First-principles data

At the r2SCAN meta-GGA level, the (100) PtRh3Y3LaSbTe3 surface [Amm2] shows a specific surface energy of 1.07 J/m^2.

At the r2SCAN meta-GGA level, the (100) In5RhLa surface [P4/mmm] (terminated by half a layer of In over LaRhIn2) shows a specific surface energy of 1.01 J/m^2.

At the r²SCAN+rVV10 level, the (21-30) SnZnRu2 surface [P63/mmc] shows a specific surface energy of 1.80 J/m^2.

According to r2SCAN meta-GGA, the (11-2) Sr2MgB2O6 surface [C2/m] (terminated by 2 O over Sr) has a specific surface energy of 0.70 J/m^2.

At the optPBE-vdW level, the (010) La3NPBi surface [P21/m] (6.5 Å thick film) (remark: doubtful: it includes the strain energy of another functional's geometry) shows a specific surface energy of 1.02 J/m^2.

At the r²SCAN+rVV10 level, the (10-11) K2SbOF5 surface [P31] shows a specific surface energy of 0.30 J/m^2.

At the r²SCAN+rVV10 level, the (11-1) AsS2 surface [P21] shows a specific surface energy of 0.23 J/m^2.

At the r2SCAN meta-GGA level, the (111) Be2CoSi surface [Fm-3m] (without spin polarization) shows a specific surface energy of 1.48 J/m^2.

According to r2SCAN meta-GGA, the (102) IrHoSi3 surface [I4mm] has a specific surface energy of 1.52 J/m^2.

According to r2SCAN meta-GGA, the (001) OsWTa3 surface [I4mm] has a specific surface energy of 3.25 J/m^2.

At the r²SCAN+U level, the (10-11) PtMn2Ba3O9 surface [R-3m] (terminated by half a layer of BaO over Ba) shows a specific surface energy of 0.84 J/m^2.

At the r2SCAN meta-GGA level, the (001) Pd2LaGe2 surface [I4/mmm] shows a specific surface energy of 1.27 J/m^2.

According to BEEF-vdW, the (10-10) surface of Zr3IrGa5 [P-62m] (5.7 Å film) (remark: doubtful: it includes the strain energy of another functional's geometry) has a specific surface energy of 1.54 J/m^2.

At the HSE06 hybrid DFT level, the (001) SnAu8 surface [I4/mmm] (6.1 Å thick film) (remark: doubtful: it includes the strain energy of another functional's geometry) shows a specific surface energy of 0.87 J/m^2.

At the HSE06 hybrid DFT level, the (100) surface of Ru2Rh3Pt4 [C2/m] (10.9 Å film) (remark: doubtful: it includes the strain energy of another functional's geometry) shows a specific surface energy of 2.98 J/m^2.

According to r2SCAN meta-GGA, the (001) Ni2La3Ge4 surface [C2/m] (terminated by Ge over La) has a specific surface energy of 1.08 J/m^2.